Calculated properties

- monoclinic AgInTeS in Cc, #9, F substituting for S, in the growth limit that most favours this defect: r2SCAN+rVV10 with HSE06 band edges defect formation energy of the +1 charge state for E_F at the valence band edge 0.58 eV, defect formation energy of the -1 charge state for E_F at the valence band edge 2.44 eV
- tetragonal WMoPt4 in P4/mmm, #123, +2.4% [001] uniaxial strain, lateral dimensions fixed: HSE06 (remark: without LO-TO splitting) ω_max(Γ) 232 cm-1
- monoclinic Sr2AuGe2 in C2/m, #12: r2SCAN PDOS(E_F) of strontium 4d orbitals per eV per atom of Sr 0.37, PDOS(E_F) of gold 5d orbitals per eV per atom of Au 0.11, PDOS(E_F) of germanium 4s orbitals per eV per atom of Ge 0.010, PDOS(E_F) of germanium 4p orbitals per eV per atom of Ge 0.56
- monoclinic La2MgSnO6 in P21/c, #14: r2SCAN net magnetization 0.00 μ_B/atom